Calculated properties

(001) Mg(H2SO4)2(HSO4)2 surface (space group P2_1/c), O termination above HO (out of HO2), H (out of HO2), O, O, a half-occupied layer of S, HO, 2 O (out of HO2), O (out of HO2) and Mg by r2SCAN+rVV10 => E_SS − E_V (filled surface states) 1.16 eV, unoccupied surface-state position below the conduction band edge 0.23 eV, directionally averaged tensile surface stress 0.0 N/m
amorphous Al63Si37 oxynitride with 20% N by HSE (remark: a learned potential made the glass) => theoretical bandgap energy with band tails included 4.552 eV
Sr3Lu(BO3)3 (space group R-3) by r²SCAN => DOS effective mass m_d* of the conduction band 0.49 m_e, effective density of states for electrons at T = 300 K 8.7e+18 cm^-3, ΔE to next CB 0.52 eV, hole effective mass 8.5 m_e, valence-band density-of-states effective mass 16 m_e, valence-band effective DOS at 300 K 1.6e+21 cm^-3
C16H12MnN2O4 (space group P-1) by r2SCAN+rVV10 => overall nucleus-to-nucleus thickness of the 2D sheet 7.53 Å, bulk interlayer spacing 7.13 Å, minimum interlayer atom–atom distance 2.16 Å